First-principles data

At the HSE06+BSE level, CH₃F₂NOS (P-1, #2) (+1% biaxial strain in the (100) plane) shows a binding energy of the lowest direct exciton of 3.089 eV, an energy of the lowest bright exciton of 5.289 eV and a refractive index at 589 nm with excitons of 1.574.

At the HSE06+BSE level, M-TaYO₄ (at 1.5 GPa) shows a binding energy of the lowest direct exciton of 0.850 eV, an energy of the lowest bright exciton of 5.327 eV and a refractive index at 589 nm with excitons of 2.162.